DFT results

lanthanum chromate(V) [I4_1/a] was studied in DFT-r2SCAN, where its magnetic moment per formula unit equals 1.00 μB.
In3SbSe6 [C2/m] was studied in r²SCAN+rVV10, where its total magnetic moment equals 0.00 μB per formula unit.
Within DFT-r2SCAN, La5Pb3I [P63/mcm] is found to have a net moment per formula unit of 2.02 μB.
thulium monosulfide [P6_3/mmc] was studied in DFT-r2SCAN (remark: 4f moments left out), where its total spin moment equals 0.00 μB/formula unit.
Within DFT-r2SCAN, In2PtPd [Fm-3m] is found to have a net magnetic moment per formula unit of 0.00 μB.
FeInBaF6 [P3m1] was studied in DFT-HSE06 (remark: another spin order may be lower), where its total spin moment equals 5.00 μB per formula unit.
NbVO5 [Pnma] was studied in DFT-r2SCAN, where its net magnetic moment equals 0.00 μB per formula unit.
Within HISS, Al6RhNi2Co2Ru [Pmm2] (remark: another spin order may be lower) is found to have a magnetic moment per formula unit of 2.14 μB.
Within DFT-r2SCAN, Sc2MnAgC [P4/mmm] is found to have a magnetic moment of 0.00 μB per formula unit.
Cu4MgGa2Al2O20As4 [P1] was studied in DFT-r2SCAN, where its magnetic moment per formula unit equals 2.00 μB.
K3VGe2O7 [P63/mmc] was studied in PBE+U (remark: another spin order may be lower), where its magnetic moment equals 2.00 μB/formula unit.
Within MS-PBEl, MoV2O6 [P-31m] (remark: another spin order may be lower) is found to have a total magnetic moment of 4.00 μB/formula unit.
Within r²SCAN+rVV10, WCuBa2O6 [I4/mmm] is found to have a magnetic moment of 0.00 μB/formula unit.
Within DFT-PBEsol, IrCoTa2Zr2Si4 [C222] (remark: another spin order may be lower) is found to have a total magnetic moment of 1.01 μB/formula unit.
zirconium tin carbide MAX phase was studied in r²SCAN+rVV10, where its total magnetic moment per formula unit equals 0.00 μB.
Within DFT-r2SCAN, CaGeN [P-3m1] is found to have a total magnetic moment per formula unit of 0.00 μB.